First-principles data

Ra2YPaO6 in R-3 by r²SCAN -> enthalpy of formation -3.58 eV atom⁻¹
BaAuPb in P6_3/mmc, No. 194 by r²SCAN -> enthalpy of formation -0.72 eV atom⁻¹